* ScMgCu2Se4 (space group No. 121): DFT-PBE volume of the unit cell 390.7 Å³, number of atoms in the cell 16
* ZnSrLiF6 (space group No. 149): DFT-HSE06 volume of the unit cell 122.1 Å³, number of formula units Z 1, volume per atom 13.56 Å³
* Th2La3As5 (space group No. 139): r2SCAN+rVV10 volume of the conventional unit cell (20 atoms) 564.8 Å³, volume per atom 28.24 Å³
* NaLiTa2S6 (space group Cmmm): DFT-PBEsol cell volume 393.1 Å³, number of atoms in the cell 20, volume per atom 19.65 Å³